Calculated properties

With HSE, we obtain for DyNbO<sub>4</sub> in C2/c, #15 (remark: other calculations of this phase find no net moment) a magnetic moment of 5.00 μB per formula unit.
With r2SCANh, we obtain for hexagonal BaZrSe3 in P63/mmc a total spin moment of 0.00 μB per formula unit.
With r²SCAN, we obtain for Fe<sub>2</sub>Co<sub>3</sub>Al in P-3m1, #164 a total magnetic moment per formula unit of 10.00 μB.
Calculations on BaFe<sub>2</sub>(PO<sub>4</sub>)<sub>2</sub> in P1, #1 with r2SCAN+U yield a total spin moment of 0.00 μB per formula unit.
Calculations on Sr2Fe2OS2H2 in I4/mmm with PBEsol+SOC (remark: another spin order may be lower) yield a net moment per formula unit of 7.78 μB.
With r2SCAN+D4, we obtain for YGeCl<sub>5</sub> in C2/m, #12 a magnetic moment of 0.00 μB per formula unit.
Calculations on Ti<sub>3</sub>NbZn<sub>8</sub> in P3m1, #156 with r²SCAN (remark: other calculations of this phase find no net moment) yield a magnetic moment of 4.42 μB/formula unit.
With r²SCAN, we obtain for Fe4IrCd5 in P4/mmm (remark: another spin order may be lower) a total spin moment of 11.26 μB per formula unit.
Calculations on BaGeSi<sub>3</sub>O<sub>9</sub> in P-6c2, #188 with r²SCAN yield a magnetic moment per formula unit of 0.00 μB.
Calculations on Ac<sub>2</sub>ThNi<sub>4</sub> in P6/mmm, #191 with r²SCAN yield a magnetic moment of 0.00 μB/formula unit.
Calculations on PaOs in Pm-3m, #221 with r²SCAN yield a magnetic moment of 0.00 μB/formula unit.
Calculations on Ti<sub>2</sub>TaC<sub>2</sub> in C2/c, #15 with r²SCAN yield a net magnetic moment of 0.00 μB per formula unit.